DFT results

LiZrPd [P4/nmm, no. 129]; r²SCAN; states at the Fermi level 0.38 per eV per atom
Mg₂Al₂S₅ [P3̄m1, no. 164], Mg antisite on the Al site, in the growth limit that most favours this defect; r²SCAN+rVV10 with HSE06 band edges (remark: further charges may be stable); formation energy with Fermi level at valence band top (charge +1) 1.10 eV; formation energy with Fermi level at valence band top (charge 0) 0.37 eV; formation energy with Fermi level at valence band top (charge -1) 1.11 eV
ZnFeSnO₄ [P4₁22, no. 91]; r²SCAN+U; bulk over shear modulus 3.30; longitudinal sound speed 6.05 km/s; transverse sound speed 2.81 km/s; mean sound speed 3.17 km/s; Debye temperature 413 K; minimum lattice thermal conductivity 1.2 W/(m K)
tetragonal CuGaS₂(110) on tetragonal ZnGeP₂(110); r²SCAN+rVV10 with HSE06 band edges (remark: not checked against measurements); valence offset (film less substrate) -0.33 eV; conduction offset (film less substrate) -0.01 eV
Li2SrCaBi2 [P-3m1]; r²SCAN shifted to the HSE06 gap+SOC; refractive index at 589 nm (across c) 3.95; refractive index at 589 nm (along c) 4.31
Fr₂ThBr₆ [Fm3̄m, no. 225]; r²SCAN+rVV10 shifted to the HSE06 gap; refractive index at long wavelengths 1.82; electronic permittivity 3.32; refractive index at 589 nm 1.86; Abbe number 32; onset of direct absorption at 1 per μm 5.51 eV; computed onset above band gap 0.21 eV
TiNbTaC₃ [Imm2, no. 44]; HSEsol; computed band gap 0.00 eV
Co2Pd2Fe3 [I4mm]; PBEsol+DMFT; largest lasting moment of a d shell in the paramagnet 2.489 μB; largest instantaneous moment of a d shell 2.739 μB
Pd₅Cu [Cmmm, no. 65]; r²SCAN; elastic constant (C11) 218 GPa; elastic constant (C12) 158 GPa; elastic constant (C13) 163 GPa; elastic constant (C22) 213 GPa; elastic constant (C23) 150 GPa; elastic constant (C33) 218 GPa
AlMoO(PO₄)₂ [P4/ncc, no. 130]; r²SCAN+U and HSE06; strongest infrared line 976 cm-1; strongest infrared line's intensity 5045 km/mol; total infrared intensity 12689 km/mol; highest polar longitudinal frequency 1242 cm-1
double perovskite Ca₂InOsO₆; r²SCAN; rms displacement at 298 K (Ca, a) 0.083 Å; rms displacement at 298 K (Ca, b) 0.077 Å; rms displacement at 298 K (Ca, c) 0.087 Å; rms displacement at 298 K (In, a) 0.063 Å; rms displacement at 298 K (In, b) 0.060 Å; rms displacement at 298 K (In, c) 0.065 Å
Ca(NH₃)₂Br₂ [C2/m, no. 12]; r²SCAN+rVV10; mean Bader charge (Ca) 1.59 e; mean Bader charge (N) -1.22 e; mean Bader charge (H) 0.40 e; mean Bader charge (Br) -0.78 e
SrMgPtZn₂ [Imm2, no. 44]; r²SCAN; reflectance (450 nm) 57 %; reflectance (550 nm) 68 %; reflectance (633 nm) 73 %; reflectance (650 nm) 73 %
Cd4HgS4Te [Imm2], +1% biaxial strain in the (001) plane; DFT-LDA; energy relative to the unstrained cell 0.780 meV/atom; mean in-plane stress, positive in tension 0.476 GPa
Au2ReCl8 [P-1]; r²SCAN+rVV10; site moments (Au) -0.17 μB; site moments (Re) 1.17 μB
Fm-3m SrF2(110) on Fd-3m ZnCr2O4(110); r²SCAN+rVV10; work of separation 1.04 J/m²; shortest distance across 2.03 Å; interface dipole -2.17 eV
Ag₂Zn(CO₃)₂ [R3̄, no. 148], As incorporated on the O sublattice; r²SCAN, against HSE06's band edges; defect's donor level, below the conduction-band bottom 1.66 eV; defect's acceptor level, above the valence-band top 2.23 eV; defect's deepest level, from the nearer band edge 1.48 eV
Ca4ZrPd5 [P4/mmm]; r²SCAN; states at the Fermi level 0.41 per eV per atom
Sr3Ga4O9 [P-1], interstitial Ga; r²SCAN with HSE06 band edges (remark: further charges may be stable); zero phonon line (electron capture at charge +2) 2.40 eV; relaxation energy (electron capture at charge +2) 1.15 eV; mean phonon energy (electron capture at charge +2) 47 meV; lower bound on the Huang Rhys factor (electron capture at charge +2) 24.5; classical barrier to nonradiative capture (electron capture at charge +2) 0.34 eV; emission peak if radiative (electron capture at charge +2) 1.25 eV
YMoC₂(101) surface [Pnma, no. 62], top layer Y, then C and Y; r²SCAN; outer atoms move out from slab middle (Y) -0.20 Å
Hf2SiPTe2 [P-4m2]; rev-vdW-DF2; elastic constant C33 51.08 GPa; elastic constant C44 25.24 GPa; Poisson's ratio (Hill average) 0.216
CaZn₂(O₂)(PO₄)₂ [C2/c, no. 15]; r²SCAN; elastic constant (C46) -3.1 GPa
NaCaInBr₄ [Imma, no. 74]; r²SCAN+SOC; r2SCAN gap with the coupling 3.38 eV
CsZnH₃ [P2₁/c, no. 14]; r²SCAN; electron density of states mass 1.4 m_e; effective density of conduction states at 300 K 3.9e+19 per cm³; distance to the next conduction band 0.20 eV; hole mass 1.3 m_e; hole density of states mass 1.7 m_e; effective density of valence states at 300 K 5.3e+19 per cm³
Ti₆TaIn [R3̄m, no. 166]; r²SCAN; wavelength (dip in reflectance) 490 nm; reflectance (dip in reflectance) 47 %
V₂OF₅ [P1, no. 1]; r²SCAN+U; formation energy -3.04 eV per atom
omega-RhCu₂Al₇; r²SCAN; mean Bader charge (Rh) -5.11 e; mean Bader charge (Cu) -1.86 e; mean Bader charge (Al) 1.26 e
CuAu-type copper indium diselenide; HSE; computed band gap 0.69 eV [experiment: CuInSe2 (phase not stated): band gap 1.04 eV (bulk material)]
Ba₇Sc₆Al₂O₁₉ [P6₃/mmc, no. 194]; r²SCAN; mean electron effective mass 1.20 electron masses
La₆PtZn₅ [Cmmm, no. 65]; r²SCAN; elastic constant (C11) 91.7 GPa; elastic constant (C12) 33.4 GPa; elastic constant (C13) 42.0 GPa; elastic constant (C22) 92.0 GPa; elastic constant (C23) 41.4 GPa; elastic constant (C33) 84.1 GPa
tetragonal Ti₂N(110) deposited on tetragonal Ba₂HfS₄(110); r²SCAN+rVV10 (remark: this method failed a lab check: work of separation); work of separation 1.91 J/m²
FeGaSbO₆ [C2/c, no. 15]; r²SCAN+U and HSE06; strongest infrared line 533 cm-1; strongest infrared line's intensity 1042 km/mol; total infrared intensity 8726 km/mol; highest polar longitudinal frequency 738 cm-1